Compound; Space group; Functional; Remark; Result
K3VO4; No. 62; r2SCAN+rVV10; -; "volume of the conventional unit cell 568.0 Å³; number of formula units Z 4"
SnN; No. 189; r²SCAN; -; volume of the conventional unit cell (Z = 3) 85.83 Å³
otavite (CdCO3); -; SevenNet-0 (machine-learned potential); -; "volume of the conventional unit cell (hexagonal axes) 360.6 Å³; number of atoms in the cell 30"
Ac4TeSeS4; No. 11; r2SCAN+rVV10; -; volume of the conventional unit cell (20 atoms) 592.6 Å³
PbGe3; No. 187; MACE-MPA-0 (machine-learned potential); -; "volume of the conventional unit cell (Z = 2) 222.1 Å³; volume per atom 27.77 Å³"
PtIn4; R-3m; r²SCAN; -; volume of the conventional unit cell (hexagonal axes, Z = 3) 367.0 Å³
SnSi3; No. 156; r2SCAN+rVV10; -; volume of the conventional unit cell (12 atoms) 279.7 Å³
HfCu; No. 63; r²SCAN; -; "volume of the conventional unit cell 134.1 Å³; number of formula units Z 4; volume per atom 16.76 Å³"
Sc2O3; Immm; vdW-DF3-opt2; -; "volume of the conventional unit cell 125.2 Å³; number of atoms in the cell 10"
InSn3Sb; No. 74; r2SCAN+rVV10; -; "volume of the conventional unit cell 704.0 Å³; number of atoms in the cell 20"
PbMn8Si15O40; No. 2; r2SCAN+U; -; volume of the conventional unit cell (64 atoms) 641.9 Å³
RhIrBeB2; No. 129; HSE; -; "volume of the conventional unit cell 96.90 Å³; number of formula units Z 2; volume per atom 9.690 Å³"
Heusler Ru2MnSi; Fm-3m; GGA-PBE; -; "volume of the conventional unit cell 206.4 Å³; number of atoms in the cell 16; volume per atom 12.90 Å³"
Ag2RbPS4; No. 121; SOGGA; -; volume of the conventional unit cell (Z = 2) 352.6 Å³
Ca2Cu2Sn; No. 15; MACE-MPA-0 (machine-learned potential); -; volume of the conventional unit cell (20 atoms) 448.0 Å³
MgPb2TeO6; Fm-3m; r²SCAN; -; "volume of the conventional unit cell 507.5 Å³; number of atoms in the cell 40; volume per atom 12.69 Å³"
PdGa2O5; C2/m; r²SCAN; -; volume of the conventional unit cell (Z = 4) 361.0 Å³
Ti4Ge2SnPb; No. 10; MACE-MPA-0 (machine-learned potential); -; "volume of the conventional unit cell 153.7 Å³; number of formula units Z 1"
Zn2Ge3; No. 12; PET-OMat-S (machine-learned potential); -; volume of the conventional unit cell (10 atoms) 184.3 Å³
Fe; Fm-3m; MEAM (force field); -; volume of the conventional unit cell (4 atoms) 47.09 Å³
Cs3Na2Cl3IBr; No. 119; GGA-PBEsol; -; "volume of the conventional unit cell 808.9 Å³; number of formula units Z 2"
Ba3CaCo2O8; No. 164; r²SCAN; not the ground state; "volume of the conventional unit cell 227.4 Å³; number of atoms in the cell 14; volume per atom 16.24 Å³"
LaIrGe3; No. 107; r2SCAN+rVV10; -; "volume of the conventional unit cell 198.8 Å³; number of atoms in the cell 10"
SbTeI; No. 12; r2SCAN+D3; -; volume of the conventional unit cell (Z = 4) 430.1 Å³